DFT results

With r2SCAN+rVV10, we obtain for KRaVS₄ in #11 a ΔE_hull of 2 meV per atom, a cohesive energy per atom of 4.41 eV/atom, a D_calc of 3.72 g/cm3 and a formation energy with SOC of -1.578 eV/atom.

With r2SCAN+U+rVV10, we obtain for C₂H₉FeNO₇P₂ in #2 a ΔE_hull of 90 meV per atom and a D_calc of 2.34 g/cm3.

With r2SCAN+rVV10, we obtain for Cs₄EuBr₆ in #167 a ΔE_hull of 9 meV per atom, a cohesive energy per atom of 3.44 eV/atom and a D_calc of 4.18 g/cm3.

With r2SCAN+rVV10, we obtain for CsBiSnS₃ in #11 a ΔE_hull of 34 meV per atom, a cohesive energy per atom of 3.45 eV/atom, a D_calc of 4.81 g/cm3 and a formation energy with SOC of -0.715 eV/atom.